compound & symmetry & method & remark & result \\
\hline
orthorhombic Mg₁₄CoNi & Amm2, no. 38 & r2SCAN & - & total spin moment per formula unit 1.55 μB \\
MnPt & P4/mmm & r2SCAN & - & magnetic moment per formula unit 0.00 μB \\
monoclinic Bi₂Pd₃O₈ & C2/m, no. 12 & r2SCAN & - & net magnetic moment 0.00 μB/formula unit \\
rhombohedral LuY₂Fe₃Co₆ & R3̄m, no. 166 & N12 & another spin order may be lower & total magnetization 12.81 μB per formula unit \\
rock-salt CrN & Fm-3m & r²SCAN+U & - & magnetic moment per formula unit 0.00 μB \\
tetragonal Co₄Pt₄Ni & I4/mmm, no. 139 & LDA & - & magnetic moment 8.38 μB per formula unit \\
YAuS2 & P63/mmc & r²SCAN+rVV10 & - & net moment 0.00 μB/formula unit \\
orthorhombic HfTaBC & Cmcm, no. 63 & r2SCAN & - & total magnetic moment per formula unit 0.00 Bohr magnetons \\